- monoclinic AgIrTe4 [P2/m]: r2SCAN+rVV10 average Bader volume of Ag 20.5 Å3, average Bader volume of Ir 20.4 Å3, average Bader volume of Te 29.4 Å3